r2SCAN+rVV10 run on tetragonal AgKC2 (P4/mmm, no. 123) finished: G-modulus = 16 GPa, E-modulus = 42 GPa
r2SCAN+rVV10 run on rhombohedral PtNiCl6 (R3, no. 146) finished: G-modulus = 13 GPa, E-modulus = 34 GPa
GGA-PBE run on tetragonal Au6GdSi2 (P4/mmm, no. 123) finished: G-modulus = 23.8 GPa, E-modulus = 67 GPa
r2SCAN+rVV10 run on monoclinic BiKCs2Cl6 (P21/c, no. 14) finished: G-modulus = 6 GPa, E-modulus = 16 GPa
GGA-PBE run on tetragonal Cr3P (I-4, no. 82), NSP calculation finished: G-modulus = 111 GPa, E-modulus = 288 GPa
r²SCAN run on LuOF (P21/c) finished: G-modulus = 62 GPa, E-modulus = 163 GPa
r²SCAN run on rhombohedral Ta4Pb3O13 (R3m, no. 160) finished: G-modulus = 81 GPa, E-modulus = 200 GPa
GGA-PBE run on EuPdH3 (Pm-3m) finished: G-modulus = 37 GPa, E-modulus = 98 GPa
r²SCAN run on BaLa2O4 (Fd-3m), no spin finished: G-modulus = 28 GPa, E-modulus = 76 GPa
r2SCAN+rVV10 run on tetragonal InHg2LiTe4 (I-42m, no. 121) finished: G-modulus = 12 GPa, E-modulus = 33 GPa
r2SCAN+rVV10 run on LiO2 (R-3m) finished: G-modulus = 29 GPa, E-modulus = 75 GPa
GGA-PBE run on Ta3Co7B2 (R-3m) finished: G-modulus = 115.8 GPa, E-modulus = 303 GPa